crystal, symmetry, system, functional, remark, result, observed
Ba2AgO, "P2_1/c, monoclinic", -, r2SCAN+rVV10, -, E_hull 86 meV/atom; E_coh per atom 4.07 eV/atom; density of states at the Fermi level 0.53 per eV per atom; bare electronic specific heat coefficient γ 4.96 mJ/(mol K²); crystallographic density D_x 5.55 g cm⁻³, -
ordered TiIn0.5Al0.5, "P4/mmm, tetragonal", under biaxial strain of -1.6% in the (100) plane, PBEsol+DMFT, -, Sommerfeld coefficient γ 5.712 mJ/(mol K²), -
33.3In2O3–66.7SnO2 glass (mol%), -, -, r2SCAN+rVV10, a learned potential made the glass, vibrational entropy S_vib at 300 K 2.53 k_B per atom; zero-point energy per atom 64.7 meV/atom, -
Sr4Ni3C5, "C2/m, monoclinic", -, r2SCAN, -, E_hull 0.0 meV/atom; E_coh per atom 5.12 eV/atom; density of states at the Fermi level 0.21 per eV per atom; bare electronic specific heat coefficient γ 5.9 mJ/(mol K²); crystallographic density D_x 4.59 g cm⁻³, -
LaCu2GaGe, P4/nmm, -, r2SCAN, -, E_hull 0.0 meV/atom; E_coh per atom 4.26 eV/atom; density of states at the Fermi level 0.40 per eV per atom; bare electronic specific heat coefficient γ 4.65 mJ/(mol K²); crystallographic density D_x 7.50 g cm⁻³, -
Pd3CuTe, "P2_1/m, monoclinic", -, r2SCAN, -, E_hull 79 meV/atom; E_coh per atom 3.87 eV/atom; density of states at the Fermi level 0.44 per eV per atom; bare electronic specific heat coefficient γ 5.20 mJ/(mol K²); crystallographic density D_x 10.67 g cm⁻³; DFT+SOC formation energy -0.167 eV/atom, -
RuRhPt, "Pmmn, orthorhombic", -, r2SCAN, -, E_hull 28 meV/atom; E_coh per atom 5.82 eV/atom; density of states at the Fermi level 1.17 per eV per atom; bare electronic specific heat coefficient γ 8.31 mJ/(mol K²); crystallographic density D_x 15.61 g cm⁻³; DFT+SOC formation energy -0.013 eV/atom, -
Sr2InGa2, "P4/mbm, tetragonal", -, r2SCAN, -, E_hull 138 meV/atom; E_coh per atom 2.78 eV/atom; density of states at the Fermi level 0.75 per eV per atom; bare electronic specific heat coefficient γ 8.85 mJ/(mol K²); crystallographic density D_x 5.05 g cm⁻³, -
Hf5Mo, "Cmmm, orthorhombic", at the lattice parameters of Ta5Mo, PBEsol+DMFT, -, Sommerfeld coefficient γ 16.566 mJ/(mol K²), -
YMn6As4, "P-6m2, hexagonal", -, r2SCAN, -, E_hull 59 meV/atom; E_coh per atom 3.75 eV/atom; density of states at the Fermi level 0.39 per eV per atom; bare electronic specific heat coefficient γ 10.2 mJ/(mol K²); crystallographic density D_x 6.45 g cm⁻³, -
BaRuGa3, "Pm-3m, cubic", -, r2SCAN, -, E_hull 0.0 meV/atom; E_coh per atom 3.90 eV/atom; density of states at the Fermi level 0.56 per eV per atom; bare electronic specific heat coefficient γ 6.60 mJ/(mol K²); crystallographic density D_x 6.58 g cm⁻³, -
MoPd12Au3, "P4/mmm, tetragonal", -, r2SCAN, -, E_hull 21 meV/atom; E_coh per atom 4.14 eV/atom; density of states at the Fermi level 0.89 per eV per atom; bare electronic specific heat coefficient γ 33.4 mJ/(mol K²); crystallographic density D_x 13.26 g cm⁻³; DFT+SOC formation energy -0.077 eV/atom, -
Li2ZrSnSe4, "P2/m, monoclinic", -, r2SCAN, -, E_hull 55 meV/atom; E_coh per atom 3.99 eV/atom; density of states at the Fermi level 0.11 per eV per atom; bare electronic specific heat coefficient γ 2.08 mJ/(mol K²); crystallographic density D_x 4.99 g cm⁻³; DFT+SOC formation energy -1.211 eV/atom, -
Na5AmO6, "C2/m, monoclinic", -, r2SCAN, -, lattice vibrational entropy at 50 K 18 J/(mol K); lattice vibrational entropy at 100 K 65 J/(mol K); lattice vibrational entropy at 200 K 174 J/(mol K); lattice vibrational entropy at 298 K 265 J/(mol K); lattice vibrational entropy at 600 K 452 J/(mol K); lattice vibrational entropy at 1000 K 601 J/(mol K), -
ordered ZnSe0.5S0.5, "P-4m2, tetragonal", -, harmonic phonons in HSE06 (as a correction to r2SCAN's), -, "lattice vibrational entropy at 298 K from HSE06 harmonic phonons 65.6 J/(mol K); HSE06 harmonic constant-volume heat capacity C_V at 298 K 46.2 J/(mol K); first phononic band gap edge ratio ω_top/ω_bottom from HSE06 (1 when there is no gap) 1.1; highest Γ-point phonon frequency without LO-TO splitting (HSE06) 282 1/cm; minimum phonon frequency ω_min from the HSE06 hybrid functional (negative if imaginary, otherwise 0) 0 1/cm; lowest HSE06 optical phonon frequency at Γ (negative if imaginary) 83 1/cm", -
AlP, Cmc21, -, PBEsol, -, direction-averaged CLTE at 300 K 2.324 ppm/K; Grüneisen coefficient at a temperature of 300 K 0.361; heat capacity at 300 K under constant pressure 41.32 J/(mol K); S(298.15 K) 43.04 J/(mol K), "AlP (F-43m): linear thermal expansion coefficient 4.5 10⁻⁶/K (300 K), heat capacity 10 cal/(mol K) (298 K); AlP (zincblende, F-43m): standard entropy 47.3 J/(mol K) (298.15 K)"